Computed values

When orthorhombic BiScSe₃ (No. 62) (gap: HSE06, wavelength: 589, thickness: 500) is calculated with an independent-particle absorption spectrum (r²SCAN+rVV10, shifted to HSE06's gap), the calculated absorption onset offset E_onset − E_g is 0.40 eV, the n at 589 nm is 3.84 and the birefringence (λ = 589 nm) is 0.214.
We ran an independent-particle absorption spectrum (r²SCAN, shifted to HSE06's gap) on hexagonal As₃LuZn₃ (No. 194) (gap: HSE06, wavelength: 589, thickness: 500) and found that its calculated absorption onset offset E_onset − E_g is 1.03 eV, its n at 589 nm is 4.51 and its birefringence (λ = 589 nm) is 0.102.